Calculated properties

According to HSE06 hybrid DFT, Ga2Au2GdSr in P-3m1, #164 (remark: another spin order may be lower) has a magnetic moment per formula unit of 7.27 μB.
According to r2SCAN+rVV10, SbTeO3Cl in Pnma, #62 has a magnetic moment per formula unit of 0.00 μB.
According to r2SCAN meta-GGA, BiOsBa2O6 in R-3, #148 (remark: not the ground state) has a magnetic moment per formula unit of 3.0 μB.
According to PW91, Co3Fe in P4/mmm, #123 has a magnetic moment per formula unit of 7.50 μB.
At the HSE06 hybrid DFT level, gallium niobate (GaNbO4) in C2/m, #12 shows a magnetic moment per formula unit of 0.00 μB.
At the HSE06 hybrid DFT level, Zn2As2O7 in C2/c shows a magnetic moment per formula unit of 0.00 μB.
At the PBEsol+SOC level, In5Pd4Fe in P4/mmm, #123 (remark: another spin order may be lower) shows a magnetic moment per formula unit of 1.75 μB.
According to r2SCAN+rVV10, SnPbSe2 in R-3m, #166 has a magnetic moment per formula unit of 0.00 μB.
According to PW91, Heusler MnCo2Sb in Fm-3m has a magnetic moment per formula unit of 6.00 μB.
According to r2SCAN+rVV10, palladium(II) bromide (PdBr2) in C2/m, #12 has a magnetic moment per formula unit of 0.00 μB.
According to r2SCAN+rVV10, Mn2VGe in Fm-3m has a magnetic moment per formula unit of 4.9 μB.
According to r2SCAN meta-GGA, Ga3Co16Ti8Ge4C2 in I4/mmm, #139 has a magnetic moment per formula unit of 15.00 μB.
According to DFT (PBEsol), NiPtCoMn in Imma, #74 (remark: doubtful; another spin order may be lower) has a magnetic moment per formula unit of 5.47 μB.
At the r2SCAN+rVV10 level, Co8Nd8CsSi8 in Cmmm, #65 (remark: 4f moments left out) shows a magnetic moment per formula unit of 0.00 μB.
At the r2SCAN+rVV10 level, In2Mo2Nb3B5 in Cmcm, #63 shows a magnetic moment per formula unit of 0.00 μB.
According to r2SCAN meta-GGA, Sc2Ni2Tl in P4/mbm has a magnetic moment per formula unit of 0.00 μB.
At the DFT-LDA level, TiReFeCo in P4mm (remark: doubtful; another spin order may be lower) shows a magnetic moment per formula unit of 1.86 μB.
According to r2SCAN meta-GGA, VCuS3 in Pmn2_1, #31 has a magnetic moment per formula unit of 0.00 μB.
According to r2SCAN meta-GGA, Mn5Si3-type Zr5Si3 in P6_3/mcm, #193 has a magnetic moment per formula unit of 0.00 μB.
At the r2SCAN+rVV10 level, defect pyrochlore W2CsO6 shows a magnetic moment per formula unit of 1.00 μB.
According to r2SCAN+rVV10, InNaSBr2 in C2/c, #15 has a magnetic moment per formula unit of 0.00 μB.
At the r2SCAN meta-GGA level, cesium heptafluorotungstate(VI) (CsWF7) in R3, #146 shows a magnetic moment per formula unit of 0.00 μB.
At the HSE06+D3 level, Sn2Bi2TeS4 in P-3m1, #164 shows a magnetic moment per formula unit of 0.00 μB.
According to LAK, AlFeBi2O6 in R3, #146 (remark: not the ground state) has a magnetic moment per formula unit of 5.0 μB.
At the r2SCAN meta-GGA level, EuAg7TiV7O8F32 in P1 (remark: the magnetic order is undecided) shows a magnetic moment per formula unit of 7.00 μB.
According to r2SCAN meta-GGA, TaBiSr2O6 in P2_1/c, #14 has a magnetic moment per formula unit of 0.00 μB.
According to r2SCAN meta-GGA, Nb2Fe2Y2Sr3As2N6S in I4/mmm, #139 has a magnetic moment per formula unit of 0.00 μB.
At the r2SCAN+U level, LiFeO3 in R3c shows a magnetic moment per formula unit of 3.0 μB.
At the PW91 level, VBiSe4 in Cmmm, #65 (remark: another spin order may be lower) shows a magnetic moment per formula unit of 0.67 μB.
At the HSE06 hybrid DFT level, V16RuTi7O32 in I222, #23 (remark: the magnetic order is undecided) shows a magnetic moment per formula unit of 4.00 μB.
At the r2SCAN meta-GGA level, MnCa2Se3 in Pnma, #62 shows a magnetic moment per formula unit of 0.00 μB.
At the r2SCAN meta-GGA level, Ta2Sc7NaC6Cl6 in C2/m, #12 shows a magnetic moment per formula unit of 0.00 μB.